Simulation summary

formula & symmetry & theory & result \\
\hline
orthorhombic LiCu$_6$Al & Amm2, no. 38 & PET-OMAD-S (machine-learned potential) & unit-cell volume (Z = 2) 187.5 Å³ \\
orthorhombic V$_5$Cu & Cmmm, no. 65 & rev-vdW-DF2 & volume of the conventional unit cell 155.6 Å³; number of atoms in the cell 12 \\
orthorhombic Si$_2$CGe & Pmn2$_1$, no. 31 & HSE & conventional cell volume 118.0 Å³; number of formula units Z 2; volume per atom 14.75 Å³ \\
trigonal SrMg$_7$O$_8$ & P3m1, no. 156 & MACE-MPA-0+D3(BJ) (machine-learned potential) & unit cell volume (Z = 1) 206.5 Å³ \\
AuCu2VSe4 & P-42m & GGA-PBEsol & cell volume 180.1 Å³; number of formula units Z 1 \\
CdI2-type germanium disulphide & - & HSE06+D3 & conventional cell volume (Z = 1) 56.19 Å³ \\
orthorhombic Y$_2$HfZrSb$_2$ & Immm, no. 71 & r2SCAN+rVV10 & unit cell volume (12 atoms) 299.3 Å³ \\
monoclinic Si$_5$C$_3$ & Cm, no. 8 & MEAM (force field) & volume of the conventional unit cell (16 atoms) 203.0 Å³ \\